Simulation summary

Within DFT (r2SCAN), tetragonal PuHO (space group P4/nmm, tetragonal) is found to have a calculated least direct gap of 0.40 eV and a calculated band gap with spin-orbit coupling of 0.28 eV.
tetragonal Ti4FeCo5 (space group P4/mmm, tetragonal) was studied in DFT (r2SCAN), where its magnetisation equals 0.75 T and its spin polarisation at Fermi level equals 57 %.
A (100)-cut slab of ScHfSn (about 8 Å thick ({110} on the underlying tetragonal axes), with Zr for the outermost Sc) was studied in HSE12, where its work function equals 4.01 eV.
tetragonal Ti3Mn2Ir (space group P4/mmm, tetragonal) was studied in DFT (r2SCAN), where its field gradient Vzz (Mn) equals 1.92 ×10²¹ V/m², its field gradient's asymmetry (Mn) equals 0.00, its quadrupole coupling size (Mn) equals 15.3 MHz and its highest NQR line (Mn) equals 4.59 MHz.
Within DFT (r2SCAN), rhombohedral AlBP2 (space group R3m, rhombohedral) (+2% uniaxial strain along [0001]) is found to have an energy relative to the unstrained cell of 5.222 meV/atom and a uniaxial stress, positive in tension of 5.290 GPa.
Within DFT (r2SCAN), tetragonal NiPd4Cu (space group P4/mmm, tetragonal) is found to have a width of hyperbolic range of 0.00 eV and a mean interband ε2 from 800 to 2500 nm of 46.
tetragonal Ca3Ag2Al (space group P4/mmm, tetragonal) was studied in MACE-MPA-0 (machine-learned potential) (remark: without LO-TO splitting), where its highest zone-center phonon frequency equals 198 cm-1.
Within GW (G₀W₀@r2SCAN), monoclinic Ge3AsP2 (space group C2/m, monoclinic) is found to have a calculated least direct gap of 1.40 eV, a quasiparticle weight at valence top of 0.77, a quasiparticle weight at conduction bottom of 0.78, a calculated band gap with spin-orbit coupling of 1.22 eV and a calculated least direct gap with spin-orbit coupling of 1.39 eV.
LaYCu10 (space group Pmmm) was studied in DFT (r2SCAN), where its nearest neighbours (Cu–Cu) equals 2.47 Å, its nearest neighbours (Y–Cu) equals 2.87 Å and its nearest neighbours (La–Cu) equals 2.95 Å.
monoclinic CuInMo2O8 (space group C2/c, monoclinic) was studied in hybrid DFT (HSE06), where its calculated least direct gap equals 1.30 eV and its calculated band gap with spin-orbit coupling equals 1.19 eV.
the tetragonal Cu2ZnSiTe4(110)/hexagonal CdS(11-20) interface was studied in r2SCAN+rVV10 with HSE06 band edges, where its valence offset (film less substrate) equals 1.35 eV and its conduction offset (film less substrate) equals 0.04 eV.
Within DFT-PBEsol, monoclinic Nb2RuIrAu2 (space group P2/m, monoclinic) is found to have a bulk modulus of 214 GPa.